Calculated properties

Task: estimate the r2SCAN meta-GGA result for C1 Fe2 Mo3 Si1 in #227 (along: 1 0 0).
Answer: theoretical tensile strength along a cube axis 33.6 GPa and strain at ultimate tensile strength (UTS) 16 %